Simulation summary

AsCuIn2Te2 [I-4m2, #119] (T/K = 300) was studied in r2SCAN+rVV10, where its cubic forces at classical thermal displacements percent of harmonic equals 21, its four phonon percent of heat carrying phonons scattering equals 18 and its tunnelling percent of conductivity equals 1.